Computed values

## Sr3AlSb3 (Cmce), Al vacancy, in the growth that favours it most
r2SCAN+rVV10 with HSE06 band edges results
remark: further charges may be stable
formation energy in the +3 charge state with the Fermi level at the valence band maximum: 1.74 eV
formation energy in the +2 charge state with the Fermi level at the valence band maximum: 1.64 eV
formation energy in the +1 charge state with the Fermi level at the valence band maximum: 1.57 eV
formation energy in the 0 charge state with the Fermi level at the valence band maximum: 1.78 eV
formation energy in the -1 charge state with the Fermi level at the valence band maximum: 1.80 eV
formation energy in the -2 charge state with the Fermi level at the valence band maximum: 2.22 eV

## ordered BaSe0.8S0.2 (Immm), Ba monovacancy (V_Ba), 2a (0, 0, 0), allowed μi giving the lowest defect ΔHf
r2SCAN+rVV10 with HSE06 band edges results
remark: further charges may be stable
formation energy in the +4 charge state with the Fermi level at the valence band maximum: 1.49 eV
formation energy in the +3 charge state with the Fermi level at the valence band maximum: 1.62 eV
formation energy in the +2 charge state with the Fermi level at the valence band maximum: 1.64 eV
formation energy in the +1 charge state with the Fermi level at the valence band maximum: 2.41 eV
formation energy in the 0 charge state with the Fermi level at the valence band maximum: 3.07 eV
formation energy in the -1 charge state with the Fermi level at the valence band maximum: 3.27 eV

## GaNaO2 (Pna21), interstitial Na (Na_i), at the allowed chemical potentials that minimize its formation energy
r2SCAN with HSE06 band edges results
formation energy in the +1 charge state with the Fermi level at the valence band maximum: -2.87 eV
formation energy in the 0 charge state with the Fermi level at the valence band maximum: 1.66 eV

## ScAgBaSe3 (P21/m), Se monovacancy (V_Se), Wyckoff position 2e (0.73, 0.25, 0.95), at the chemical potential limit most favorable to the defect
r2SCAN+rVV10 with HSE06 band edges results
remark: further charges may be stable
formation energy in the +2 charge state with the Fermi level at the valence band maximum: 1.42 eV
formation energy in the +1 charge state with the Fermi level at the valence band maximum: 1.79 eV
formation energy in the 0 charge state with the Fermi level at the valence band maximum: 1.94 eV

## ScVO2(SeO3)2 (P21/c), interstitial O, in the growth that favours it most
r2SCAN with HSE06 band edges results
remark: further charges may be stable
formation energy in the 0 charge state with the Fermi level at the valence band maximum: 1.45 eV
formation energy in the -2 charge state with the Fermi level at the valence band maximum: 7.17 eV

## CuAu-type In0.5Ga0.5As, As on the Ga site (As_Ga), at the allowed chemical potentials that minimize its formation energy
r2SCAN+rVV10 with HSE06 band edges results
formation energy in the +2 charge state with the Fermi level at the valence band maximum: 0.71 eV
formation energy in the +1 charge state with the Fermi level at the valence band maximum: 0.81 eV
formation energy in the 0 charge state with the Fermi level at the valence band maximum: 1.27 eV
formation energy in the -1 charge state with the Fermi level at the valence band maximum: 2.65 eV

## ordered In0.5Al0.5P (I-42d), Si substitutional on Al (Si_Al), at the allowed chemical potentials that minimize its formation energy
r2SCAN with HSE06 band edges results
remark: further charges may be stable
formation energy in the +1 charge state with the Fermi level at the valence band maximum: -1.11 eV
formation energy in the -1 charge state with the Fermi level at the valence band maximum: 3.83 eV

## Cu2BaGeSe4 (P3121), K substitutional on Ba (K_Ba), at the allowed chemical potentials that minimize its formation energy
r2SCAN+rVV10 with HSE06 band edges results
formation energy in the 0 charge state with the Fermi level at the valence band maximum: 0.69 eV
formation energy in the -1 charge state with the Fermi level at the valence band maximum: 0.75 eV

## InP, Ga substitutional on In (Ga_In), at the allowed chemical potentials that minimize its formation energy
r2SCAN+rVV10 with HSE06 band edges results
formation energy in the 0 charge state with the Fermi level at the valence band maximum: 0.18 eV

## moganite (SiO2), Li at an interstitial site (Li_i), at the allowed chemical potentials that minimize its formation energy
r2SCAN with HSE06 band edges results
remark: further charges may be stable
formation energy in the +1 charge state with the Fermi level at the valence band maximum: -4.35 eV
formation energy in the 0 charge state with the Fermi level at the valence band maximum: 1.96 eV

## AgInTeSe (Cc), In on Ag's site, in the growth that favours it most
r2SCAN+rVV10 with HSE06 band edges results
remark: further charges may be stable
formation energy in the +2 charge state with the Fermi level at the valence band maximum: -0.30 eV
formation energy in the +1 charge state with the Fermi level at the valence band maximum: 0.58 eV
formation energy in the 0 charge state with the Fermi level at the valence band maximum: 1.46 eV

## PtNa2Se2 (Cmc21), interstitial Na (Na_i), at the allowed chemical potentials that minimize its formation energy
r2SCAN with HSE06 band edges results
formation energy in the +1 charge state with the Fermi level at the valence band maximum: 0.46 eV
formation energy in the 0 charge state with the Fermi level at the valence band maximum: 2.23 eV

## InBa2SbSe5 (Cmc21), K substitutional on Ba (K_Ba), 4a (0, 0.13, 0.38), allowed μi giving the lowest defect ΔHf
r2SCAN+rVV10 with HSE06 band edges results
remark: By its imaginary polar vibration the perfect crystal would distort at 0 K, and these numbers are for the undistorted form
formation energy in the +1 charge state with the Fermi level at the valence band maximum: 1.18 eV
formation energy in the 0 charge state with the Fermi level at the valence band maximum: 0.59 eV
formation energy in the -1 charge state with the Fermi level at the valence band maximum: 0.59 eV

## AlZnAsSe (R3m), Si substitutional on Al (Si_Al), at the allowed chemical potentials that minimize its formation energy
r2SCAN with HSE06 band edges results
remark: further charges may be stable
formation energy in the +1 charge state with the Fermi level at the valence band maximum: -0.73 eV
formation energy in the -1 charge state with the Fermi level at the valence band maximum: 4.12 eV

## Li3BS3 (Pnma), F substitutional on S (F_S), 4c site (0.3, 0.25, 0.16), most favorable growth conditions for this defect
r2SCAN with HSE06 band edges results
formation energy in the +1 charge state with the Fermi level at the valence band maximum: -0.39 eV
formation energy in the 0 charge state with the Fermi level at the valence band maximum: 2.32 eV
formation energy in the -1 charge state with the Fermi level at the valence band maximum: 5.92 eV

## TaPtGa (F-43m), Ga vacancy, in the growth that favours it most
r2SCAN with HSE06 band edges results
remark: further charges may be stable
formation energy in the +3 charge state with the Fermi level at the valence band maximum: 3.01 eV
formation energy in the -1 charge state with the Fermi level at the valence band maximum: 4.40 eV
formation energy in the -2 charge state with the Fermi level at the valence band maximum: 5.43 eV
formation energy in the -3 charge state with the Fermi level at the valence band maximum: 6.54 eV

## Ca5Si2N6 (C2/m), Si on the N site (Si_N), 4i site at (0.39, 0, 0.58), under the growth conditions most favorable for the defect
r2SCAN with HSE06 band edges results
formation energy in the +3 charge state with the Fermi level at the valence band maximum: 0.08 eV
formation energy in the 0 charge state with the Fermi level at the valence band maximum: 2.56 eV
formation energy in the -1 charge state with the Fermi level at the valence band maximum: 4.24 eV

## La3ONS2 (C2/m), O monovacancy (V_O), at the allowed chemical potentials that minimize its formation energy
r2SCAN with HSE06 band edges results
remark: further charges may be stable
formation energy in the +2 charge state with the Fermi level at the valence band maximum: -3.95 eV
formation energy in the +1 charge state with the Fermi level at the valence band maximum: -1.94 eV

## GaInO3 (R-3), Mg substitutional on Ga (Mg_Ga), at the allowed chemical potentials that minimize its formation energy
r2SCAN with HSE06 band edges results
remark: further charges may be stable
formation energy in the +1 charge state with the Fermi level at the valence band maximum: 2.53 eV
formation energy in the 0 charge state with the Fermi level at the valence band maximum: 2.23 eV
formation energy in the -1 charge state with the Fermi level at the valence band maximum: 3.20 eV

## Li4GeO4 (Cmcm), Cl substitutional on O (Cl_O), 8f position, fractional coordinates 0, 0.2, 0.51, synthesis conditions most favouring the defect
r2SCAN with HSE06 band edges results
formation energy in the -1 charge state with the Fermi level at the valence band maximum: 7.67 eV

## AlYTeO6 (P-31c), Te on the Al site (Te_Al), at the allowed chemical potentials that minimize its formation energy
r2SCAN with HSE06 band edges results
remark: further charges may be stable
formation energy in the +3 charge state with the Fermi level at the valence band maximum: -5.70 eV
formation energy in the +2 charge state with the Fermi level at the valence band maximum: -2.78 eV
formation energy in the +1 charge state with the Fermi level at the valence band maximum: -0.23 eV

## kesterite ZnAg2SiSe4, Al substitutional on Si (Al_Si), at the allowed chemical potentials that minimize its formation energy
r2SCAN with HSE06 band edges results
formation energy in the 0 charge state with the Fermi level at the valence band maximum: 0.89 eV
formation energy in the -1 charge state with the Fermi level at the valence band maximum: 1.08 eV

## CdMg2Se3 (Cc), Li substitutional on Mg (Li_Mg), 4a (0, 0.08, 0), allowed μi giving the lowest defect ΔHf
r2SCAN+rVV10 with HSE06 band edges results
formation energy in the +1 charge state with the Fermi level at the valence band maximum: 0.91 eV
formation energy in the 0 charge state with the Fermi level at the valence band maximum: 1.06 eV
formation energy in the -1 charge state with the Fermi level at the valence band maximum: 1.81 eV

## ordered Cd0.2Zn0.8Se (I-4m2), In substitutional on Cd (In_Cd), at the allowed chemical potentials that minimize its formation energy
r2SCAN with HSE06 band edges results
formation energy in the +1 charge state with the Fermi level at the valence band maximum: -1.17 eV
formation energy in the 0 charge state with the Fermi level at the valence band maximum: 0.92 eV
formation energy in the -1 charge state with the Fermi level at the valence band maximum: 3.51 eV